When MgCdHgSe3 in P3m1 is calculated with DFT-PBEsol, the volume is 27.8 Å³ per atom.
We ran DFT (r2SCAN) on tetragonal HfZrRu2 in P4/mmm, #123 and found that its volume is 17.1 Å³ per atom.